First-principles data

Crystal & Symmetry & Method & Remark & Undoped electrical conductivity over relaxation time at 600 K [×10¹⁸ per Ω m s] & Undoped electrical conductivity over relaxation time at 900 K [×10¹⁸ per Ω m s] \\
\hline
cubic silver thioarsenate & P$\bar{4}$3n, no. 218 & r2SCAN + SOC & The undoped crystal's own electrons and holes change the coefficient by 10 μV/K or more up to 10¹⁸ per cm³ at 600 K and up to 10¹⁹ at 900 K, and the second set's often at heavier doping and lower temperature too. Those values, of which some even have their sign reversed, hang on the gap, and on giving electrons and holes the same relaxation time. r2SCAN usually makes a gap too narrow. HSE06 gives these bands a gap of 1.38 eV & 0.011 & 0.17 \\